formula; symmetry; case; functional; result
BaSe2S; P-421m; electrons; r2SCAN with spin–orbit coupling; "Seebeck coefficient α for a doping density of 1e+18/cm³ at 600 K -571 μV/K; Seebeck coefficient α for a doping density of 1e+19/cm³ at 600 K -374 μV/K; Seebeck coefficient α for a doping density of 1e+20/cm³ at 600 K -190 μV/K; Seebeck coefficient α for a doping density of 1e+21/cm³ at 600 K -87 μV/K"
magnesium mercury telluride MgHg3Te4; P-43m; conduction electrons; HSE06 with spin–orbit coupling; "Seebeck coefficient α for a doping density of 1e+18/cm³ at 600 K -222 μV/K; Seebeck coefficient α for a doping density of 1e+19/cm³ at 600 K -88 μV/K"